formula	symmetry	system	method	result
BaPd2InSn	P4/nmm	(113) surface	r2SCAN	surface formation energy 0.8 J m-2
hexagonal plutonium chloride (PuCl₃)	P6₃/m, #176	-	r2SCAN	compression modulus 39 GPa